Computed values

RbN3 (rubidium azide) (space group P4/mmm, No. 123) was studied in PET-MAD-S 1.6+D3(BJ) (machine-learned potential), where its incompressibility equals 22 GPa. In the lab, RbN3 (I4/mcm) shows a bulk modulus of 24 GPa. Within r2SCAN, a sample of GeO2 with 10^15.3 Al and 10^17.8 Si dopant atoms per cubic centimeter that was grown at 1000 °C (anion share 1, hydrogen pressure 10^0 bar) before annealing at 950 °C (remark: hydrogen from H2 or its compound with the anion, whichever gives it the lower chemical potential) is found to have an E_F (T = 300 K) of 0.257 eV, an acceptor transition level relative to the VBM of 0.112 eV, a log10 dopant solubility [cm^-3] of 20.46 and a supersaturation expressed as a chemical potential difference of -0.231 eV. Within r2SCAN, C2VW (space group P6_3/mmc, No. 194) is found to have a formation energy with respect to competing phases of 30 meV atom⁻¹ and a total density of states (TDOS) at E_F of 0.21 per eV per atom. Within r2SCAN, sulvanite-type Cu3TaSe4 (space group P-43m) is found to have a cell volume per atom of 22.8 A^3/atom. Within r2SCAN, MgPb2S2Se (space group I4/mmm, No. 139) is found to have an average electron effective mass of 0.28 m0. KP3Zn4 (space group R-3m, No. 166) was studied in PBE, where its formation energy from the elements equals -0.33 eV/atom. Cr2Cu5Fe3S10 (space group P1, No. 1) was studied in HSE06, where its total magnetic moment per atom equals 0.00 μB per atom. Within r2SCAN with spin-orbit coupling, O3RaZr (space group Pm-3m, No. 221) is found to have a r²SCAN valence-band split-off gap Δ_so of 0.017 eV, a valence-band-edge spin splitting calculated with r²SCAN of 0.000 meV, a Rashba spin-orbit coupling strength at the top of the valence band in r2SCAN of 0.00 eV Å, a r2SCAN split-off energy at the conduction band minimum of 0.098 eV and a conduction-band-edge spin splitting calculated with r²SCAN of 0.000 meV.